ordered Cs$_2$AuSb$_{0.5}$P$_{0.5}$ [Amm2] / DFT-r2SCAN / average nearest-neighbor distance around P (CN = 2) 2.378 Å